r2SCAN+rVV10 run on orthorhombic Ba2AgSb3 (space group No. 69), Mössbauer hyperfine parameters of 121Sb finished: average Mössbauer isomer shift (IS) referenced to InSb = -0.53 mm/s
r2SCAN run on tetragonal La2Pd4PtSn3 (space group No. 115) finished: ε′(633 nm) = -3.2, Im(ε) at 633 nm = 13
r2SCAN+rVV10 run on tetragonal Ag3InAl2Se6 (space group No. 82), (110)-oriented surface, outermost layer 3 Se, subsurface Ag3In2Al, from the bulk band edges finished: surface EA = 4.64 eV
HSE06 run on half-Heusler HfCoSb (space group F-43m) finished: calculated smallest direct gap = 2.49 eV
r2SCAN run on trigonal Co2Al2Ge (space group No. 164) finished: Eliashberg coupling constant λ = 0.22, relative contribution of the three lowest phonon branches to λ = 31 %, Tc = 0.00 K, anisotropic superconducting transition temperature = 0.00 K, γ (with electron-phonon mass enhancement) = 8.3 mJ/(K² mol of formula units), Fermi-level density of states g(EF) summed over spin = 0.57 per eV per atom
r2SCAN run on orthorhombic Yb4Ge3O9F6 (space group No. 63) finished: net magnetic moment μ = 0.18 μ_B/atom
r2SCAN run on tetragonal Sr10MnRu4O20 (space group No. 87) (remark: the magnetic order is undecided) finished: net magnetic moment μ = 0.37 μ_B/atom
vdW-DF-cx run on Na3TaSe4 (space group I-42m) finished: me* = 1.11 mₑ
r2SCAN run on SrPt5 (space group P6/mmm), (21-30) surface finished: WF = 4.05 eV
r2SCAN with HSE06 band edges run on trigonal Ba3ZnNb2O9 (space group No. 164), Vac_Zn, in the growth limit that most favours this defect finished: formation energy (EF = Eg/2) = 1.21 eV
r2SCAN run on tetragonal TiCo4Si2 (space group No. 136) finished: orbital-resolved DOS at EF for Ti 3d (eV⁻¹ per Ti atom) = 1.14, orbital-resolved DOS at EF for Co 3d (eV⁻¹ per Co atom) = 0.81, orbital-resolved DOS at EF for Si 3p (eV⁻¹ per Si atom) = 0.18
r2SCAN run on hexagonal BaAuSi (space group No. 187) finished: mean net atomic charge of Ba from Bader analysis = 1.31 e, mean net atomic charge of Au from Bader analysis = -1.18 e, mean net atomic charge of Si from Bader analysis = -0.12 e
r2SCAN run on CuAuSb (space group P4/nmm) finished: Drude plasma energy ħΩ_p = 7.10 eV, root-mean-square Fermi velocity = 9.70 ×10⁵ m/s, ρ0 × λ = 10.1 ×10⁻¹⁶ Ω m², lowest free-carrier plasma energy = 6.56 eV, maximum plasma frequency = 7.35 eV, product of bulk resistivity and mean free path (ρ0λ) along the optimal axis = 9.70 ×10⁻¹⁶ Ω m²
r2SCAN+U run on orthorhombic Ag2CoScF7 (space group No. 74) finished: maximum spin moment within an atomic sphere = 2.62 μ_B, average spin splitting in the highest 1 eV of occupied states = 0.010 eV, mean spin-splitting energy over the first 1 eV of the unoccupied bands = 0.00 eV, energy of the lowest competing magnetic order relative to the lowest altermagnetic order = 0.0 meV per magnetic atom
PBEsol run on tetragonal Zr2Ti2BiSb (space group No. 107) (remark: without LO-TO splitting) finished: top zone-centre optical mode = 295 cm⁻¹
r2SCAN + spin-orbit coupling run on orthorhombic SrAg2GeSe4 (space group No. 23), positive charge carriers (holes) (remark: The undoped crystal's own electrons and holes change the coefficient by 10 μV/K or more up to 10¹⁹ per cm³ at 600 K and up to 10¹⁹ at 900 K, and the second set's often at heavier doping and lower temperature too. Those values hang on the gap, and on giving electrons and holes the same relaxation time. r2SCAN usually makes a gap too narrow. HSE06 gives these bands a gap of 0.73 eV) finished: 600 K Seebeck coefficient when doped to 1e+18 carriers per cubic centimeter = 100 μV K⁻¹, 600 K Seebeck coefficient when doped to 1e+19 carriers per cubic centimeter = 249 μV K⁻¹, 600 K Seebeck coefficient when doped to 1e+20 carriers per cubic centimeter = 105 μV K⁻¹